Computed values

1. Cd3SSe2 in Cc, #9: HSE06 V/N 27.8 A^3/atom